Simulation summary

Task: estimate the BEEF-vdW result for trigonal ScInGa₂N₄ (P3m1).
Answer: unit cell volume 109.6 Å³ and number of atoms in the cell 8

Task: estimate the r2SCAN meta-GGA result for tetragonal Li₂HgGeSe₄ (I4̄2m).
Answer: unit cell volume 394.2 Å³, number of formula units Z 2 and volume per atom 24.64 Å³

Q: What does HSE06 hybrid DFT give for tetragonal KInSe₂ (I4̄2d)?
A: The cell volume is 536.3 Å³ and the number of atoms in the cell is 16.

Q: What does MS0 give for tetragonal Hf₃ZrC₂N₂ (P4/mmm)?
A: The unit cell volume is 96.15 Å³ and the number of atoms in the cell is 8.

Task: estimate the PBE+D3(BJ) result for monoclinic InVTe₄ (P2/m).
Answer: conventional cell volume (6 atoms) 162.7 Å³

Q: What does DFT (PBEsol) give for orthorhombic Co₂NiSi₆ (Immm)?
A: The unit cell volume is 226.5 Å³, the number of formula units Z is 2 and the volume per atom is 12.58 Å³.

Task: estimate the DFT (PBEsol) result for cubic TiNi₂In (Fm3̄m).
Answer: conventional cell volume 220.0 Å³, number of formula units Z 4 and volume per atom 13.75 Å³

Task: estimate the r2SCAN meta-GGA result for Li5NdB16O28 (P1).
Answer: conventional cell volume 477.5 Å³ and number of atoms in the cell 50